Calculated properties

Ba4RhSbO8 (space group Cmmm), Rh vacancy, in the growth that favours it most
functional: r2SCAN with HSE06 band edges
remark: further charges may be stable
defect formation energy with EF halfway between the VBM and CBM: 2.61 eV

Cs2ZrF6 (space group P-3m1), Sr on the Cs site, defect formation energy minimized over growth conditions
functional: r2SCAN with HSE06 band edges
remark: further charges may be stable
defect formation energy with EF halfway between the VBM and CBM: -1.39 eV

orthorhombic FeSe2, Sb on the Se site, defect formation energy minimized over growth conditions
functional: r2SCAN with HSE06 band edges
defect formation energy with EF halfway between the VBM and CBM: 1.65 eV

HgZnSe2 (space group I-42d), Zn antisite on the Hg site, defect formation energy minimized over growth conditions
functional: r2SCAN+rVV10 with HSE06 band edges
defect formation energy with EF halfway between the VBM and CBM: 0.02 eV

Ag2SnGeS4 (space group Pmn21), Dy on the Sn site, defect formation energy minimized over growth conditions
functional: r2SCAN with HSE06 band edges
remark: further charges may be stable
defect formation energy with EF halfway between the VBM and CBM: 1.44 eV

Ca2BiO2(AsO4) (space group Cmc21), O vacancy, 8b (0.15 0.5 0.75), allowed μi giving the lowest defect E_form
functional: r2SCAN with HSE06 band edges
remark: further charges may be stable
defect formation energy with EF halfway between the VBM and CBM: 1.89 eV

Sr3Si2As4 (space group C2/c), As vacancy, site 8f at 0.24 0.43 0.25, in the growth that favours it most
functional: r2SCAN+rVV10 with HSE06 band edges
remark: further charges may be stable
defect formation energy with EF halfway between the VBM and CBM: 1.61 eV

AgHg2AlTe4 (space group I-42m), Ag on Hg's site, in the growth that favours it most
functional: r2SCAN+rVV10 with HSE06 band edges
defect formation energy with EF halfway between the VBM and CBM: 0.20 eV

Mg2ZnSe2S (space group Cmc21), Se vacancy, defect formation energy minimized over growth conditions
functional: r2SCAN with HSE06 band edges
defect formation energy with EF halfway between the VBM and CBM: 2.21 eV

Sr3Ta6Si4O26 (space group P-62m), La on the Sr site, defect formation energy minimized over growth conditions
functional: r2SCAN with HSE06 band edges
remark: further charges may be stable
defect formation energy with EF halfway between the VBM and CBM: -1.56 eV

eulytite-type Bi4Ge3O12, Ge self-interstitial, defect formation energy minimized over growth conditions
functional: r2SCAN with HSE06 band edges
defect formation energy with EF halfway between the VBM and CBM: 2.96 eV

Ba2Cu2Cd2S5 (space group C2/m), Ba vacancy, defect formation energy minimized over growth conditions
functional: r2SCAN with HSE06 band edges
remark: further charges may be stable
defect formation energy with EF halfway between the VBM and CBM: 0.64 eV